First-principles data

Rb2MgSiTe4 (I-42m); r2SCAN's bands fitted to HSE06's (with spin-orbit coupling); energy gap E_g of the band structure used, at the HSE06+SOC level: 1.97 eV
Te8S (C2, No. 5), temperature: 900, bands: hse06, carriers: electrons, doping: 19; r2SCAN's bands fitted to HSE06's (with spin-orbit coupling); energy gap E_g of the band structure used, at the HSE06+SOC level: 1.11 eV
ordered MgTe0.5Se0.5 (R3m, No. 160); r2SCAN's bands fitted to HSE06's (with spin-orbit coupling); energy gap E_g of the band structure used, at the HSE06+SOC level: 2.32 eV